Within r²SCAN+rVV10, GeSiAs2 (space group R3m) is found to have a magnetic moment of 0.00 μB/formula unit.